Simulation summary

## CuAl2AsSe2 (I-4m2)
GGA-PBEsol results
hole effective mass (harmonic mean over directions): 0.305 mₑ
polycrystalline shear modulus in the Voigt-Reuss-Hill approximation: 31.72 GPa
Hill-averaged Young's modulus: 83.12 GPa
elastic stiffness constant C11: 126.2 GPa
elastic stiffness constant C12: 35.52 GPa

## Na2CeCuF8 (P-1)
HSE results
calculated Eg (direct): 3.10 eV

## Si2SeS (P21/m)
HSE06 with spin-orbit coupling results
HSE06 band gap reduction due to spin-orbit coupling: 0.00 eV

## MgGe2O5 (Pbam)
HSE results
net magnetization: 0.00 μB per atom